Formula	Symmetry	System	Theory	Result
MoNa4O5	P21/c	temperature: 300	Boltzmann equation in PET-MAD, on a structure that the potential relaxed and DFT didn't	relative weight of the Wigner coherence term in κ_lat at 300 K (BTE with an ML interatomic potential) 30.73 %; τ_4ph⁻¹/τ_tot⁻¹ for heat-carrying phonons at T = 300 K (machine-learned potential, Boltzmann equation) 8.6 %; phonon mean free path at 50% cumulative lattice thermal conductivity at 300 K (BTE, machine-learning potential) 15.1 nm; lattice thermal conductivity κa at 300 K (Boltzmann transport, ML potential) 1.62 W/m·K; lattice thermal conductivity κb at 300 K from BTE calculations with an ML potential 1.92 W/m·K; c-axis lattice thermal conductivity at 300 K from the Boltzmann transport equation with a machine-learned potential 1.96 W/m·K
WV	Fd-3m	2/2 SL	HSE12s+SOC	D(E) averaged from about 0.4 eV below to about 0.4 eV above EF 0.880 states/eV per atom
Ni3IrSiGe	P-6m2	-	PET-OMat-S (machine-learned potential)	E_f -0.28 eV per atom
amorphous Al20.7Sc8.8Si8.8O61.8	-	-	a learned potential	specific mass 2.968 g/cc; number density 81.711 atoms/nm³; mean cation co-ordination number 4.663